Q: What does PBEsol give for LiNbO3-type LiTaO$_3$ (temperature: 300)?
A: The phonon thermal conductivity κ$_{ph}$ in the best heat-conducting direction at 300 K (Boltzmann transport, PBEsol functional) is 7.11 W/m-K, the κ$_l$,avg (300 K, isotopically pure, BTE, PBEsol) is 5.86 W/m-K, the PBEsol-BTE ratio of four-phonon to total scattering for heat-transporting modes at T = 300 K is 8.0 %, the mean free path at which the normalised cumulative κ$_{ph}$ reaches 0.5 at 300 K in PBEsol BTE calculations is 16.9 nm, the a-axis lattice thermal conductivity at 300 K (BTE, PBEsol) is 5.22 W/m-K and the b-axis lattice thermal conductivity κ$_{lat}$ at 300 K (PBEsol, phonon BTE) is 5.22 W/m-K.
In experiments on it, the thermal conductivity is 4.2 W/(m K) (single crystal).